First-principles data

1. Nb4Zn (space group Fmmm): r²SCAN conventional cell volume (20 atoms) 346.0 Å³